{"compound": "Pd8BaAs4", "space_group": "I4/m", "method": "r²SCAN", "cell volume per atom [Å^3/atom]": 19}
{"compound": "Ag8BSe6", "space_group": "Pmn21", "method": "r²SCAN", "cell volume per atom [Å^3/atom]": 21}
{"compound": "CaCu3CoGe2TaO12", "space_group": "P-1", "method": "HSE06", "cell volume per atom [Å^3/atom]": 10}
{"compound": "SnZrSe3Te", "space_group": "P3m1", "method": "r2SCAN+rVV10", "cell volume per atom [Å^3/atom]": 28}